First-principles data

Calculations on IrCo<sub>5</sub>Ni (space group Cmmm) with HSE06 (remark: doubtful: it includes the strain energy of another functional's geometry) yield a total-energy difference E − E(ordered I4mm) of -24.99 meV atom⁻¹.